Calculated properties

Mo4MnFeB4 (P4/m) was studied in DFT-r2SCAN (remark: another spin order may be lower), where its total spin moment equals 4.76 μB per formula unit.
Within r2SCAN+U, Rb2MnF5 (P4/mmm, tetragonal) is found to have a total spin moment of 0.00 μB per formula unit.
D022 VPt3 was studied in DFT-PBEsol, where its total spin moment equals 0.45 μB per formula unit.
Within DFT-r2SCAN, Ag2FeCrO4 (P2/m, monoclinic) is found to have a total spin moment of 2.0 μB per formula unit.